DFT results

In4AuZr5 (P4/mmm)
functional: r2SCAN
ΔE_hull: 7 meV/atom
cohesive energy of the solid: 4.61 eV atom⁻¹
density of states at the Fermi level: 0.55 per eV per atom
bare electronic specific heat coefficient γ: 12.9 mJ/(mol K²)
density: 8.62 g/cm3
ΔHf (incl. SOC): -0.472 eV atom⁻¹

Pd3CrTi4 (P4/mmm)
functional: r2SCAN
ΔE_hull: 41 meV/atom
cohesive energy of the solid: 4.72 eV atom⁻¹
density of states at the Fermi level: 0.68 per eV per atom
bare electronic specific heat coefficient γ: 12.88 mJ/(mol K²)
density: 7.65 g/cm3

Au2PtY5 (Pbam)
functional: r2SCAN
ΔE_hull: 41 meV/atom
cohesive energy of the solid: 4.98 eV atom⁻¹
density of states at the Fermi level: 0.83 per eV per atom
bare electronic specific heat coefficient γ: 15.76 mJ/(mol K²)
density: 8.43 g/cm3
ΔHf (incl. SOC): -0.859 eV atom⁻¹

SnPdDy (Pnma)
functional: r2SCAN
remark: 4f levels left out
ΔE_hull: 8 meV/atom
density of states at the Fermi level: 0.43 per eV per atom
bare electronic specific heat coefficient γ: 3.06 mJ/(mol K²)
density: 9.80 g/cm3
ΔHf (incl. SOC): -0.983 eV atom⁻¹

Heusler InMnPd2
functional: r2SCAN
ΔE_hull: 0.0 meV/atom
cohesive energy of the solid: 4.02 eV atom⁻¹
density of states at the Fermi level: 0.41 per eV per atom
bare electronic specific heat coefficient γ: 3.84 mJ/(mol K²)
density: 9.80 g/cm3

Ag2Pd3O8 (C2/m)
functional: r2SCAN
ΔE_hull: 63 meV/atom
cohesive energy of the solid: 3.48 eV atom⁻¹
density of states at the Fermi level: 0.38 per eV per atom
bare electronic specific heat coefficient γ: 11.6 mJ/(mol K²)
density: 6.81 g/cm3

Mo6CdS8 (R-3)
functional: r2SCAN
ΔE_hull: 4 meV/atom
cohesive energy of the solid: 4.69 eV atom⁻¹
density of states at the Fermi level: 0.61 per eV per atom
bare electronic specific heat coefficient γ: 21.4 mJ/(mol K²)
density: 5.65 g/cm3

AlCa2Ge2 (P4/mbm)
functional: r2SCAN
ΔE_hull: 80 meV/atom
cohesive energy of the solid: 3.68 eV atom⁻¹
density of states at the Fermi level: 0.41 per eV per atom
bare electronic specific heat coefficient γ: 4.85 mJ/(mol K²)
density: 3.76 g/cm3

AgAu2 (Immm)
functional: r2SCAN
ΔE_hull: 4 meV/atom
cohesive energy of the solid: 3.30 eV atom⁻¹
density of states at the Fermi level: 0.25 per eV per atom
bare electronic specific heat coefficient γ: 1.80 mJ/(mol K²)
density: 15.93 g/cm3
ΔHf (incl. SOC): -0.059 eV atom⁻¹

La3Ni4Zn4 (Immm)
functional: r2SCAN
ΔE_hull: 50 meV/atom
cohesive energy of the solid: 3.63 eV atom⁻¹
density of states at the Fermi level: 0.57 per eV per atom
bare electronic specific heat coefficient γ: 14.6 mJ/(mol K²)
density: 7.51 g/cm3

GaPt2Mg3Li2 (P-4m2)
functional: r2SCAN
ΔE_hull: 0.0 meV/atom
cohesive energy of the solid: 3.50 eV atom⁻¹
density of states at the Fermi level: 0.32 per eV per atom
bare electronic specific heat coefficient γ: 6.16 mJ/(mol K²)
density: 7.30 g/cm3
ΔHf (incl. SOC): -0.674 eV atom⁻¹

CrAgAl2 (P4/mmm)
functional: r2SCAN
ΔE_hull: 84 meV/atom
cohesive energy of the solid: 3.47 eV atom⁻¹
density of states at the Fermi level: 0.24 per eV per atom
bare electronic specific heat coefficient γ: 2.24 mJ/(mol K²)
density: 5.89 g/cm3

La2Au3Zn4In (P-4m2)
functional: r2SCAN
ΔE_hull: 15 meV/atom
cohesive energy of the solid: 3.23 eV atom⁻¹
density of states at the Fermi level: 0.64 per eV per atom
bare electronic specific heat coefficient γ: 15.0 mJ/(mol K²)
density: 9.80 g/cm3
ΔHf (incl. SOC): -0.609 eV atom⁻¹

Zr2UCa3P6 (C2/m)
functional: r2SCAN
ΔE_hull: 0.0 meV/atom
cohesive energy of the solid: 5.06 eV atom⁻¹
density of states at the Fermi level: 0.26 per eV per atom
bare electronic specific heat coefficient γ: 7.3 mJ/(mol K²)
density: 4.55 g/cm3
ΔHf (incl. SOC): -1.453 eV atom⁻¹

AlZn2Pt2PdTi3 (Amm2)
functional: r2SCAN
ΔE_hull: 1 meV/atom
cohesive energy of the solid: 4.77 eV atom⁻¹
density of states at the Fermi level: 0.34 per eV per atom
bare electronic specific heat coefficient γ: 7.20 mJ/(mol K²)
density: 9.77 g/cm3
ΔHf (incl. SOC): -0.765 eV atom⁻¹

Sn6Rh6Ca (Immm)
functional: r2SCAN
ΔE_hull: 4 meV/atom
cohesive energy of the solid: 4.73 eV atom⁻¹
density of states at the Fermi level: 0.28 per eV per atom
bare electronic specific heat coefficient γ: 8.6 mJ/(mol K²)
density: 9.52 g/cm3
ΔHf (incl. SOC): -0.544 eV atom⁻¹

AlNi8Fe2 (C2/m)
functional: r2SCAN
ΔE_hull: 55 meV/atom
cohesive energy of the solid: 4.74 eV atom⁻¹
density of states at the Fermi level: 0.69 per eV per atom
bare electronic specific heat coefficient γ: 17.9 mJ/(mol K²)
density: 8.38 g/cm3

UCo4B4 (P42/nmc)
functional: r2SCAN
ΔE_hull: 18 meV/atom
cohesive energy of the solid: 5.80 eV atom⁻¹
density of states at the Fermi level: 0.41 per eV per atom
bare electronic specific heat coefficient γ: 8.73 mJ/(mol K²)
density: 9.78 g/cm3
ΔHf (incl. SOC): -0.354 eV atom⁻¹
experiment: density = 9.39 g/cm³ (CeCo4B4 type, X-ray diffraction)

Au2AgMn (P4/mmm)
functional: r2SCAN
ΔE_hull: 27 meV/atom
cohesive energy of the solid: 3.44 eV atom⁻¹
density of states at the Fermi level: 0.31 per eV per atom
bare electronic specific heat coefficient γ: 2.96 mJ/(mol K²)
density: 13.59 g/cm3
ΔHf (incl. SOC): -0.207 eV atom⁻¹

In3Ir2Ti2Zr (Amm2)
functional: r2SCAN
ΔE_hull: 24 meV/atom
cohesive energy of the solid: 5.19 eV atom⁻¹
density of states at the Fermi level: 0.26 per eV per atom
bare electronic specific heat coefficient γ: 4.96 mJ/(mol K²)
density: 10.27 g/cm3
ΔHf (incl. SOC): -0.631 eV atom⁻¹

Ga3FeHf2 (P63/mmc)
functional: r2SCAN
ΔE_hull: 34 meV/atom
cohesive energy of the solid: 4.76 eV atom⁻¹
density of states at the Fermi level: 0.45 per eV per atom
bare electronic specific heat coefficient γ: 6.42 mJ/(mol K²)
density: 10.77 g/cm3
ΔHf (incl. SOC): -0.440 eV atom⁻¹

MoTaHf (Imma)
functional: r2SCAN
ΔE_hull: 13 meV/atom
cohesive energy of the solid: 6.77 eV atom⁻¹
density of states at the Fermi level: 0.98 per eV per atom
bare electronic specific heat coefficient γ: 6.96 mJ/(mol K²)
density: 13.38 g/cm3
ΔHf (incl. SOC): -0.123 eV atom⁻¹

SnY2N (R-3m)
functional: r2SCAN
ΔE_hull: 111 meV/atom
cohesive energy of the solid: 5.37 eV atom⁻¹
density of states at the Fermi level: 0.27 per eV per atom
bare electronic specific heat coefficient γ: 2.52 mJ/(mol K²)
density: 6.20 g/cm3
ΔHf (incl. SOC): -1.296 eV atom⁻¹

SnTaRh2 (I4/mmm)
functional: r2SCAN
ΔE_hull: 80 meV/atom
cohesive energy of the solid: 6.00 eV atom⁻¹
density of states at the Fermi level: 0.66 per eV per atom
bare electronic specific heat coefficient γ: 6.24 mJ/(mol K²)
density: 13.06 g/cm3
ΔHf (incl. SOC): -0.477 eV atom⁻¹